{"formula": "melt-quenched amorphous ZnSnO3", "case": "Sn vacancy defect (VSn), site-averaged", "xc": "HSE06 hybrid DFT", "remark": "this method missed its lab check; a learned potential made the glass; often inside a band", "vertical level above valence band (charge -3 to -4) [eV]": 3.25, "vertical level below conduction band (charge -3 to -4) [eV]": -0.74}
{"formula": "melt-quenched amorphous GeO2", "case": "Sb replacing Ge (SbGe), site-averaged", "xc": "HSE06 hybrid DFT", "remark": "this method missed its lab check; a learned potential made the glass", "vertical level above valence band (charge -1 to 0) [eV]": 1.72, "vertical level below conduction band (charge -1 to 0) [eV]": 3.50}
{"formula": "melt-quenched amorphous ZrSiO4", "case": "O vacancy defect (VO), site-averaged", "xc": "HSE06 hybrid DFT", "remark": "this method missed its lab check; a learned potential made the glass", "vertical level above valence band (charge +1 to +2) [eV]": 2.14, "vertical level below conduction band (charge +1 to +2) [eV]": 3.39, "vertical level above valence band (charge 0 to +1) [eV]": 1.30, "vertical level below conduction band (charge 0 to +1) [eV]": 4.31, "vertical level above valence band (charge -1 to 0) [eV]": 4.02, "vertical level below conduction band (charge -1 to 0) [eV]": 1.59}
{"formula": "melt-quenched amorphous Al3NO3", "case": "Eu replacing Al (EuAl), site-averaged", "xc": "HSE06 hybrid DFT", "remark": "this method missed its lab check in oxides; a learned potential made the glass; only 3 of 6 sites gave a value", "vertical level above valence band (charge +1 to 0) [eV]": 2.10, "vertical level below conduction band (charge +1 to 0) [eV]": 2.68}
{"formula": "amorphous ZrO2", "case": "interstitial Na, mean over sites", "xc": "HSE06 hybrid DFT", "remark": "this method missed its lab check; a learned potential made the glass; only 1 of 6 sites gave a value", "vertical level above valence band (charge 0 to +1) [eV]": 3.85, "vertical level below conduction band (charge 0 to +1) [eV]": 1.29}
{"formula": "melt-quenched amorphous Y2O3", "case": "La replacing Y (LaY), site-averaged", "xc": "HSE06 hybrid DFT", "remark": "this method missed its lab check; a learned potential made the glass; only 2 of 6 sites gave a value", "vertical level above valence band (charge +1 to 0) [eV]": 2.34, "vertical level below conduction band (charge +1 to 0) [eV]": 2.81}
{"formula": "melt-quenched amorphous TiO2", "case": "Mn replacing Ti (MnTi), site-averaged", "xc": "HSE06 hybrid DFT", "remark": "this method missed its lab check; a learned potential made the glass; only 2 of 6 sites gave a value", "vertical level above valence band (charge 0 to +1) [eV]": 0.31, "vertical level below conduction band (charge 0 to +1) [eV]": 3.96, "vertical level above valence band (charge -1 to -2) [eV]": 4.24, "vertical level below conduction band (charge -1 to -2) [eV]": 0.03}